First-principles data

BaGa2Se4 [Cccm], interstitial H / r2SCAN+rVV10 with HSE06 band edges / unpaired electrons (charge +1) 0.00 / unpaired electrons (charge 0) 1 / unpaired electrons (charge -1) 0.00
Zr61W39 metallic glass / DFT (r2SCAN) (remark: a learned potential made the glass; some cells are partly ordered) / Kubo-Greenwood resistivity at 300 K 148 μΩ cm
Ag2 Au1 Sn1 [P4/mmm] / DFT (PBEsol) / density of states within about 0.2 eV of the Fermi level 0.302 states/eV per atom / mean Fermi velocity 11.15 10⁵ m/s / shear modulus (Hill average) 23.19 GPa / Young's modulus (Hill average) 65.04 GPa / elastic constant C11 137.2 GPa / elastic constant C12 107.7 GPa
Ba2 F10 Fe3 [P21/c] / r2SCAN+U / formation energy -3.21 eV/atom
Ba3 O7 Ti2 [Fmm2] / DFT (r2SCAN) (remark: without LO-TO splitting) / highest zone-center phonon 616 cm-1
Ba1 O4 Si1 Sr1 [P21/m] / AFQMC on cohesion (with the RPA's size correction) / cohesive energy by AFQMC 6.02 eV per atom / share of the cohesive energy that comes from correlation 32 %
Cr1 Na1 S2 [P-3m1], with the lattice vectors of NaRhS2 / DFT (PBEsol) / magnetic moment 0.75 μB/atom
Ni4 Zn1 [R-3m] / DFT (r2SCAN) / resistivity times mean free path along worst axis 13.5 ×10⁻¹⁶ Ω m²
V4MnFe2 [I4/mmm], double counting: fixed, bands: r2scan, kelvin: 600 / r2SCAN+DMFT at 600 K with a fixed double counting / magnetic ions' share of the states at the poorer edge of the gap by DMFT, taken as 0 if there is no gap or a wide band sets it 0.00 %
Nb4GeC2Sb [P-6m2] / DFT (r2SCAN) / electrons per atom (filled shells, Nb 4d) 4.2 / band centre from the Fermi level (filled shells, Nb 4d) -3.39 eV / electrons per atom (filled shells, Ge 4s) 1.4 / band centre from the Fermi level (filled shells, Ge 4s) -8.96 eV / electrons per atom (filled shells, Ge 4p) 2.8 / band centre from the Fermi level (filled shells, Ge 4p) -3.06 eV
P4/nmm WO3 (001)/P-43m Cu3VS4 (100) interface / r2SCAN+rVV10 with HSE06 band edges / valence offset (film less substrate) -1.36 eV / conduction offset (film less substrate) -1.69 eV
YCuZnAl2 [I4mm] / HSE12s / density of states within about 0.2 eV of the Fermi level 0.345 states/eV per atom